B2 RuAl [Pm-3m]; PBE; unit cell volume (Z = 1): 27.28 Å³
Si<sub>3</sub>C [Imm2, orthorhombic]; Tersoff (force field); unit-cell volume: 231.6 Å³; number of formula units Z: 4; volume per atom: 14.47 Å³
Hf3MoN4 [P-6m2]; PBEsol; cell volume (Z = 1): 87.90 Å³
scheelite-type scandium vanadate [I4<sub>1</sub>/a, tetragonal]; r2SCAN; unit cell volume (Z = 4): 249.8 Å³
intermetallic PtAg<sub>5</sub> [P-62m, hexagonal]; r2SCAN; unit cell volume (6 atoms): 101.3 Å³
cesium palladium fluoride (Cs<sub>2</sub>PdF<sub>6</sub>) [Fm-3m, cubic]; PET-OMat-S (machine-learned potential); unit-cell volume: 783.6 Å³; number of atoms in the cell: 36
Cd<sub>3</sub>O<sub>2</sub>Cl<sub>2</sub> [P2<sub>1</sub>/c, monoclinic]; SevenNet-0 (machine-learned potential); cell volume (14 atoms): 273.0 Å³; volume per atom: 19.50 Å³
barium vanadium oxide (BaV<sub>10</sub>O<sub>15</sub>) [Cmce, orthorhombic]; r2SCAN+U; cell volume V (104 atoms): 1124 Å³
intermetallic MgIr<sub>4</sub>Al<sub>3</sub> [P4/mmm, tetragonal]; r2SCAN; volume of the unit cell: 109.0 Å³; number of atoms in the cell: 8
intermetallic Sr<sub>3</sub>Cu<sub>3</sub>Zn [Cmcm, orthorhombic]; r2SCAN; unit cell volume (Z = 4): 697.8 Å³
D022 NbPd<sub>3</sub> [I4/mmm, tetragonal]; r2SCAN-L; conventional cell volume (8 atoms): 124.4 Å³
Ba<sub>8</sub>Sb<sub>2</sub>Se<sub>5</sub> [I4/mmm, tetragonal]; HSE06+D3; volume of the unit cell: 1188 Å³; number of atoms in the cell: 30
BaPdS<sub>2</sub>O [Cmcm, orthorhombic]; PBEsol; cell volume: 390.4 Å³; number of atoms in the cell: 20
GaIn<sub>3</sub>PAs<sub>3</sub> [Cm, monoclinic]; PET-OMat-S (machine-learned potential); conventional cell volume: 437.3 Å³; number of atoms in the cell: 16; volume per atom: 27.33 Å³
lithium calcium nitride (LiCaN) [Pnma, orthorhombic]; r2SCAN+rVV10; volume of the unit cell (Z = 4): 168.4 Å³
Al<sub>4</sub>PAs<sub>3</sub> [Pmm2, orthorhombic]; revPBE; conventional cell volume: 186.0 Å³; number of formula units Z: 1; volume per atom: 23.25 Å³
HfTaFe4 [P-3m1]; PBEsol (remark: doubtful); volume of the unit cell (12 atoms): 154.6 Å³
intermetallic Co<sub>2</sub>PdSn<sub>4</sub> [R-3m, rhombohedral]; MACE-MPA-0 (machine-learned potential); unit-cell volume (hexagonal axes, 21 atoms): 407.1 Å³
cubic AuCaBi; HSE06; volume of the unit cell: 330.0 Å³; number of atoms in the cell: 12
intermetallic CeLaCd<sub>3</sub>Pb<sub>3</sub> [P-4m2, tetragonal]; r2SCAN; unit-cell volume: 217.3 Å³; number of formula units Z: 1
radium hafnium sulfide (RaHfS<sub>3</sub>) [Pm-3m, cubic]; r2SCAN+rVV10; cell volume V (5 atoms): 125.2 Å³
Hf<sub>3</sub>S<sub>4</sub>Se<sub>2</sub> [P3m1, trigonal]; rev-vdW-DF2; conventional cell volume (9 atoms): 206.1 Å³
iron aluminum oxide (FeAlO<sub>4</sub>) [P2<sub>1</sub>/c, monoclinic]; r2SCAN (remark: not the ground state); unit cell volume (Z = 2): 107.4 Å³
Pd2PtB2 [C2]; PBEsol; volume of the unit cell (20 atoms): 238.2 Å³